DFT results

Within HSE06, cubic CeO2 (using the r²SCAN-relaxed structure) is found to have a computed VBM–CBM gap of 3.52 eV. In the lab, it shows a band gap of 3.2 eV (cubic).
Within HSEsol+SOC, InAl4BAs6 (P3m1) (remark: doubtful: so small a gap may close between the k-points) is found to have a computed VBM–CBM gap of 0.06 eV.
F2FeO2Sr2 (No. 139) (-1.2% uniaxial deformation along [110]) was studied in HSE06 (remark: doubtful), where its computed VBM–CBM gap equals 1.88 eV.
Within r2SCAN, MnNa2O2 (No. 164) is found to have a computed VBM–CBM gap of 0.00 eV.
C4Ni3O12Sr (No. 155) was studied in HSE06, where its computed VBM–CBM gap equals 5.01 eV.
Within r2SCAN, AlGaSSe2TeZn (No. 1) is found to have a computed VBM–CBM gap of 1.95 eV.
Ta5Co (Cmmm) was studied in HSEsol, where its computed VBM–CBM gap equals 0.00 eV.
Within DD-r²SCANH with spin-orbit coupling, TlY3O6 (R-3) is found to have a computed VBM–CBM gap of 4.59 eV.
Within DD-RSH-CAM with spin-orbit coupling, ilmenite-type CuO3V (No. 148) is found to have a computed VBM–CBM gap of 1.63 eV.
CaTmCuSe2S (Cmcm) was studied in r2SCAN (remark: 4f levels left out), where its computed VBM–CBM gap equals 1.38 eV.
CuHg2AlSe4 (I-42m) was studied in r²SCAN+rVV10, where its computed VBM–CBM gap equals 0.20 eV.
Within HSE06, Ba6LiMg (No. 139) is found to have a computed VBM–CBM gap of 0.00 eV.
C3Nb3Zr (No. 160) (P = 4.5 GPa) was studied in HSE06, where its computed VBM–CBM gap equals 0.00 eV.
CO2 (No. 60) ((100) in-plane biaxial strain of -0.75%) was studied in HSE06+D3, where its computed VBM–CBM gap equals 8.36 eV.
Within r2SCAN, Cl5Cs2Tl (No. 107) is found to have a computed VBM–CBM gap of 2.64 eV.
BrLa6N3S4 (No. 62) was studied in HSE06, where its computed VBM–CBM gap equals 2.21 eV.
CsS3W (No. 12) was studied in r²SCAN+rVV10, where its computed VBM–CBM gap equals 1.46 eV.
Within HISS, the (11-20) surface of MgSc2Pd4Sn (R-3m) (6.8 Å film) is found to have a computed VBM–CBM gap of 0.00 eV.
Within HISS+SOC, InPd2Cu (Fm-3m) is found to have a computed VBM–CBM gap of 0.00 eV.
C4H10Se (No. 1) was studied in DD-r²SCANH, where its computed VBM–CBM gap equals 6.57 eV.
CoN6O12Tl3 (No. 202) was studied in HSE06, where its computed VBM–CBM gap equals 2.91 eV.
Au3Sb3Sc2 (No. 44) was studied in HSE06, where its computed VBM–CBM gap equals 0.35 eV.
Within PBE0, ClN3Sn (No. 11) is found to have a computed VBM–CBM gap of 3.76 eV.
C2N5Ti6Zr (No. 8) (-3% uniaxial deformation along [010]) was studied in LDA, where its computed VBM–CBM gap equals 0.00 eV.